Simulation summary

1. In5Al2GaN8 in Cm, monoclinic: r2SCAN+rVV10 mixing enthalpy with respect to Cm In5Al3N8 and Cm In5Ga3N8 0.738 meV/atom
2. SrCa4Ag2 in P21/m, monoclinic: r²SCAN electric field gradient Vzz at Sr 1.79 ×10²¹ V/m², EFG asymmetry parameter η at the Sr site 0.95, magnitude of e²qQ/h at the Sr site 13.2 MHz, highest NQR transition frequency for Sr 2.04 MHz
3. X2-Sc2SiO5, evaluated at temperature T = 300 K: r²SCAN phonon thermal conductivity (κph) 3.6 W/mK, isotopically pure lattice thermal conductivity 3.6 W/mK, polycrystalline lattice thermal conductivity (100 nm grain size) 2.9 W/mK, lattice thermal diffusivity 1.5 mm²/s, isochoric heat capacity per unit volume 2.45 MJ/(m³ K), heat-capacity-weighted anharmonic linewidth-to-frequency ratio in percent 2.7 [experiment: thermal conductivity = 7.5 W/(m K) (monoclinic C2/c, single crystal, 303 K, undoped)]
4. NaCl-type SrO, ε_[111] = -0.8%, uniaxial: r²SCAN εs 16.8 [experiment: unstrained SrO (cubic, Fm-3m): static permittivity = 13.3]
5. Ag5AuGe2 in Amm2, orthorhombic: PBEsol mean density of states in a window of roughly ±0.4 eV centred on EF 0.301 states/eV per atom, mixing enthalpy with respect to P63/mmc Ag3Ge and P63/mmc Au3Ge -11.96 meV/atom
6. Hf2CP in R-3m: r²SCAN plasma energy ħω_p 5.33 eV, root mean square (RMS) electron velocity on the Fermi surface 7.54 ×10⁵ m/s, ρ·λ 13.3 ×10⁻¹⁶ Ω m², lowest Drude plasma frequency 3.73 eV, Drude plasma energy (maximum over directions) 5.98 eV, best-axis ρλ 10.6 ×10⁻¹⁶ Ω m²
7. Ba2CrH7 in C2/c, monoclinic: r²SCAN DOS effective mass md* of the conduction band 10 m_e, effective density of states at the conduction band edge at 300 K 8e+20 per cm³, energy of the next same-spin conduction band above the lowest conduction band 0.00 eV, hole effective mass 38 m_e, density-of-states mass md* for holes 16 m_e, Nv at 300 K 1.5e+21 per cm³
8. Na4AlGaF10 in C2/m, monoclinic, strained +5.4% in shear between [100] and [010]: PBEsol strong-absorption edge at α = 10 × 10⁴ cm⁻¹ 6.776 eV, reflectivity at 589 nm 2.574 %, index of refraction n for 589 nm light 1.382, absorption index k at 589 nm 0.000, index of refraction n for 193 nm light 1.593, absorption index k at 193 nm 0.082
9. NaBeN in I41/acd: HSE06 calculated energy band gap 2.39 eV
10. In4Se3S in P63mc, hexagonal, n-type conduction: r2SCAN + spin-orbit coupling 900 K Seebeck coefficient when doped to 1e+18 carriers per cubic centimeter -392 μV K⁻¹, 900 K Seebeck coefficient when doped to 1e+19 carriers per cubic centimeter -207 μV K⁻¹, 900 K Seebeck coefficient when doped to 1e+20 carriers per cubic centimeter -83 μV K⁻¹
11. C20H18N4O15P2V4 in P-1, triclinic: r2SCAN+rVV10 average volume per atom 10.3 Å³/atom
12. LaHgSi in Cmcm: r²SCAN electronic density of states at the Fermi level N(EF) 0.42 per eV per atom
13. MgPb3Se3Te in R3m, rhombohedral: MACE-MPA-0 (machine-learned potential) lowest optical phonon frequency at Γ (imaginary shown as negative) 29.59 1/cm
14. GaZr2Te4 in P2/m, monoclinic: r2SCAN+rVV10 L* 61, a* value 8, colour coordinate b* -1, CIELAB chroma C* 8
15. MgSbSe2Br in C2/m, monoclinic: PBEsol lowest optical phonon frequency at Γ (imaginary shown as negative) 44.69 1/cm, average electronic part of the relative permittivity 8.725, Tr(κL)/3 at 300 K 1.418 W/mK, average κL at 300 K (isotopically pure) 1.431 W/mK, zero-frequency electronic refractive index (directional average) 2.954
16. ZnGaN2 in R-3m: r²SCAN volumetric mass density 5.81 g/cm3, ΔE vs. competing phases 107 meV/atom, cohesive energy 3.71 eV atom⁻¹, D(EF) 0.05 per eV per atom